Simulation summary

La5Cu2Bi (I4/mcm) by DFT-r2SCAN → formation energy -0.39 eV per atom
CsUOSe2 (P21/m, No. 11) by r2SCAN+rVV10 → nearest neighbours (U–O) 1.83 Å, nearest neighbours (U–Se) 2.80 Å, nearest neighbours (Cs–O) 2.96 Å
Tl4S3 (P21/c) by r2SCAN+rVV10 → energy above hull 0.0 meV/atom, cohesive energy 3.03 eV/atom, density 7.82 g/cm³, formation energy with spin-orbit coupling -0.312 eV/atom; vs experiment: density 7.8 g/cm³ (monoclinic)
CaCu2Al9 (I41/amd, No. 141) by DFT-r2SCAN → formation energy -0.15 eV per atom
Ir2MnAl (P4/mmm, No. 123) by DFT-r2SCAN → volume 13.6 Å³ per atom
Rb2Pb(OH)6 (R-3, No. 148) by r2SCAN shifted to the HSE06 gap → refractive index at long wavelengths 1.70, electronic permittivity 2.88, refractive index at 589 nm 1.73, birefringence at long wavelengths 0.006, birefringence at 589 nm 0.007, Abbe number 30
Sr2ScO3F (P4/nmm) by DFT-r2SCAN → shear modulus 50.3 GPa, Young's modulus 130 GPa, Poisson ratio 0.29, density 4.53 g/cm³, hydrostatic bulk modulus 105 GPa, universal anisotropy index 0.16
Y2Ni4GeP3 (P4mm, No. 99) by DFT-r2SCAN → plasma frequency 4.26 eV, rms Fermi velocity 5.33 ×10⁵ m/s, resistivity times mean free path 14.8 ×10⁻¹⁶ Ω m², lowest plasma frequency 4.07 eV, highest plasma frequency 4.61 eV, resistivity times mean free path along best axis 13.8 ×10⁻¹⁶ Ω m²